Calculated properties

ZrBaO3 (I4/mcm, no. 140), [100], [001] shear strain component = +6.75%; optPBE-vdW; median optical excitation energy: 7.948 eV; energy relative to the unstrained structure: 17.84 meV/atom; stress in shear: 5.671 GPa
ordered Ir2Te1.25S1.75 (P1, no. 1), (001) in-plane biaxial strain of +2.4%; LAK; median optical excitation energy: 2.311 eV; energy relative to the unstrained structure: 17.21 meV/atom; average of the two in-plane principal stresses (tension taken as positive): 5.557 GPa
HfCdF6 (P4/mmm, no. 123), P4/mmm-ordered, unlike-pair fraction 67%; PBEsol; median optical excitation energy: 11.38 eV; ΔE relative to the Fm-3m configuration: 54.58 meV/atom
Ta2InYO8 (P2, no. 3), at the lattice parameters of LaYTa2O8; PBEsol; median optical excitation energy: 7.374 eV